Crystal & Symmetry & Method & Remark & Result \\
\hline
Ti$_{4}$Ta$_{4}$W$_{3}$ & C2/m & DFT-r2SCAN & - & C$_{11}$ 276 GPa; C$_{12}$ 148 GPa; C$_{13}$ 133 GPa; C$_{22}$ 280 GPa; C$_{23}$ 138 GPa; C$_{33}$ 283 GPa \\
Ti$_{5}$NbBi$_{2}$ & P$\bar{4}$m2 & DFT-r2SCAN & - & C$_{11}$ 229 GPa; C$_{12}$ 51.2 GPa; C$_{13}$ 62.8 GPa; C$_{33}$ 228 GPa; C$_{44}$ 36.8 GPa; C$_{66}$ 34.6 GPa \\
ZnNiP$_{2}$O$_{7}$ & P$\bar{1}$ & r²SCAN+U & - & C$_{44}$ 49.5 GPa; C$_{55}$ 62.2 GPa; C$_{66}$ 71.1 GPa; C$_{14}$ 4.3 GPa; C$_{15}$ 27.8 GPa; C$_{16}$ -2.2 GPa \\
SrCu$_{6}$Al$_{6}$ & Immm & DFT-r2SCAN & - & C$_{44}$ 56.2 GPa; C$_{55}$ 72.0 GPa; C$_{66}$ 68.4 GPa \\
Mg$_{2}$Co$_{3}$O$_{8}$ & P$\bar{1}$ & r²SCAN+U & - & C$_{45}$ 0.8 GPa; C$_{46}$ -12.7 GPa; C$_{56}$ -1.0 GPa \\
LaCuAl11 & C2/m & DFT-r2SCAN & - & C$_{46}$ -4.9 GPa \\
LaFe2Al9 & P6/mmm & DFT-r2SCAN & - & C$_{11}$ 157 GPa; C$_{12}$ 70.9 GPa; C$_{13}$ 55.6 GPa; C$_{33}$ 156 GPa; C$_{44}$ 80.1 GPa \\
C$_{14}$H$_{6}$BiClN$_{2}$O$_{4}$ & P$\bar{1}$ & r²SCAN+rVV10 & - & C$_{45}$ 3.4 GPa; C$_{46}$ 2.0 GPa; C$_{56}$ -0.3 GPa \\
Ca2RhSn2 & C2/m & DFT-r2SCAN & - & C$_{11}$ 85.3 GPa; C$_{12}$ 38.9 GPa; C$_{13}$ 42.1 GPa; C$_{22}$ 98.2 GPa; C$_{23}$ 47.1 GPa; C$_{33}$ 91.3 GPa \\
Mg$_{6}$NiIn$_{2}$ & P$\bar{6}$2m & DFT-r2SCAN & - & C$_{11}$ 92.8 GPa; C$_{12}$ 30.3 GPa; C$_{13}$ 35.8 GPa; C$_{33}$ 61.0 GPa; C$_{44}$ 23.6 GPa \\
BiCuO$_{2}$ & Immm & DFT-r2SCAN & elastically unstable & C$_{11}$ 96.3 GPa; C$_{12}$ 46.2 GPa; C$_{13}$ 64.0 GPa; C$_{22}$ 137 GPa; C$_{23}$ 12.7 GPa; C$_{33}$ 185 GPa \\
Sr4Pt2Cu & R-3m & DFT-r2SCAN & - & C$_{11}$ 61.6 GPa; C$_{12}$ 29.1 GPa; C$_{13}$ 31.0 GPa; C$_{33}$ 56.5 GPa; C$_{44}$ 22.0 GPa; C$_{14}$ 5.9 GPa \\
LuRuGe & Pnma & DFT-r2SCAN & - & C$_{11}$ 217 GPa; C$_{12}$ 88.0 GPa; C$_{13}$ 91.2 GPa; C$_{22}$ 211 GPa; C$_{23}$ 147 GPa; C$_{33}$ 209 GPa \\
TiV$_{2}$P & Cmcm & DFT-r2SCAN & - & C$_{44}$ 112 GPa; C$_{55}$ 123 GPa; C$_{66}$ 98.2 GPa \\
HfTaMoIr & F$\bar{4}$3m & DFT-r2SCAN & - & C$_{11}$ 449 GPa; C$_{12}$ 133 GPa; C$_{44}$ 95.9 GPa \\
Ca$_{2}$Ir$_{2}$Sn$_{3}$ & C2/m & DFT-r2SCAN & - & C$_{11}$ 125 GPa; C$_{12}$ 56.5 GPa; C$_{13}$ 49.7 GPa; C$_{22}$ 173 GPa; C$_{23}$ 84.7 GPa; C$_{33}$ 161 GPa \\
Nd2Cu(SO4)2(TeO3)2 & P-1 & DFT-r2SCAN & - & C$_{11}$ 114 GPa; C$_{12}$ 23.0 GPa; C$_{13}$ 40.1 GPa; C$_{22}$ 96.5 GPa; C$_{23}$ 37.7 GPa; C$_{33}$ 80.7 GPa \\
ScRuGa & Imma & DFT-r2SCAN & - & C$_{11}$ 202 GPa; C$_{12}$ 73.6 GPa; C$_{13}$ 124 GPa; C$_{22}$ 260 GPa; C$_{23}$ 134 GPa; C$_{33}$ 209 GPa \\
Hf3Pt3As4 & I-43d & DFT-r2SCAN & - & C$_{11}$ 241 GPa; C$_{12}$ 119 GPa; C$_{44}$ 33.2 GPa \\
PtGeSi & P2$_{1}$/c & DFT-r2SCAN & - & C$_{44}$ 28.9 GPa; C$_{55}$ 41.5 GPa; C$_{66}$ 52.3 GPa; C$_{15}$ 17.9 GPa; C$_{25}$ -28.6 GPa; C$_{35}$ -13.4 GPa \\
CaH2P2O7 & C2/c & DFT-r2SCAN & - & C$_{46}$ 10.5 GPa \\
W$_{2}$Ga$_{2}$Al$_{7}$ & C2/m & DFT-r2SCAN & - & C$_{44}$ 78.6 GPa; C$_{55}$ 72.5 GPa; C$_{66}$ 61.3 GPa; C$_{15}$ 25.3 GPa; C$_{25}$ -5.0 GPa; C$_{35}$ 8.9 GPa \\
BaAg$_{6}$As$_{2}$ & P4/mmm & DFT-r2SCAN & - & C$_{11}$ 106 GPa; C$_{12}$ 18.8 GPa; C$_{13}$ 57.0 GPa; C$_{33}$ 80.4 GPa; C$_{44}$ 25.9 GPa; C$_{66}$ 12.9 GPa \\
ZrIn$_{3}$ & I4/mmm & DFT-r2SCAN & - & C$_{11}$ 145 GPa; C$_{12}$ 62.4 GPa; C$_{13}$ 48.2 GPa; C$_{33}$ 147 GPa; C$_{44}$ 46.6 GPa; C$_{66}$ 64.2 GPa \\